Simulation summary

Crystal  Space group  Method  Result
Ge3Si4C3  R3m  DFT-PBEsol  cell volume V (hexagonal axes) 442.4 Å³; number of formula units Z 3
TaO2F  P42/mmc  DFT (LDA)  conventional cell volume 116.2 Å³; number of formula units Z 2